Task: estimate the r2SCANh result for orthorhombic gadolinium aluminate.
Answer: spin magnetic moment of Gd 6.88 μ_B
Measurements on GdAlO3 (Pnma) find an ordered moment of 6.1 μB (for Gd, below 0.83 of the Néel temperature, neutron diffraction).